Formula & Space group & System & Theory & Remark & Result \\
\hline
α-quartz SiO$_2$ & P3$_2$21 & $\mathrm{F_{O}}$–$\mathrm{B_{Si}}$ complex & DFT-HSE06 & B_Si–F_O(-2) has rearranged away from the named sites & E$_b$ (($\mathrm{B_{Si}}$–$\mathrm{F_{O}}$)$^{2-}$ formed from $\mathrm{B_{Si}}^{-}$ + $\mathrm{F_{O}}^{-}$, energy released on pairing) -0.91 eV \\
HfO$_2$ & Pca2$_1$ & $\mathrm{Y_{Hf}}$–$\mathrm{Al_{Hf}}$ complex & DFT-HSE06 & the host may rearrange around Al_Hf–Y_Hf(+2); the host may rearrange around Al_Hf(+1); the host may rearrange around Y_Hf(+1) & E$_b$ (Fermi level at the host's own trapped hole's level, energy released on pairing) 1.40 eV \\
monoclinic ZrO$_2$ & - & $\mathrm{Ta_{Zr}}$–$\mathrm{Mg_{Zr}}$ complex & DFT-HSE06 & the host may rearrange around Mg_Zr–Ta_Zr(+2); the host may rearrange around Mg_Zr(+2) & E$_b$ (Fermi level at the host's own trapped hole's level, energy released on pairing) -0.02 eV \\